DFT-r2SCAN run on La4Rh3Pd (Pmm2) finished: colour CIELAB (L*) = 80, colour CIELAB (a*) = -2, colour CIELAB (b*) = 2, colour CIELAB (C*) = 3
DFT-r2SCAN run on Tc5Si3 (I4/mcm) finished: colour CIELAB (L*) = 79, colour CIELAB (a*) = 0.00, colour CIELAB (b*) = 1, colour CIELAB (C*) = 1
DFT-r2SCAN run on Ca3Au8Si3 (C2/m) finished: colour CIELAB (L*) = 81, colour CIELAB (a*) = -1, colour CIELAB (b*) = 5, colour CIELAB (C*) = 5
DFT-r2SCAN run on AgAu6Zn4 (I-42m) finished: colour CIELAB (L*) = 92, colour CIELAB (a*) = -1, colour CIELAB (b*) = 3, colour CIELAB (C*) = 3
DFT-r2SCAN run on Nb3MoCo2 (Fmm2) finished: colour CIELAB (L*) = 83, colour CIELAB (a*) = 2, colour CIELAB (b*) = 2, colour CIELAB (C*) = 3
DFT-r2SCAN run on ScPd8Sn2 (Immm) finished: colour CIELAB (L*) = 79, colour CIELAB (a*) = 3, colour CIELAB (b*) = 0.00, colour CIELAB (C*) = 3
DFT-r2SCAN run on SrAu2Al2 (P4/nmm) finished: colour CIELAB (L*) = 86, colour CIELAB (a*) = -1, colour CIELAB (b*) = 1, colour CIELAB (C*) = 2
DFT-r2SCAN run on Ag6Au5Zn (C2/m) finished: colour CIELAB (L*) = 96, colour CIELAB (a*) = -10, colour CIELAB (b*) = 30, colour CIELAB (C*) = 32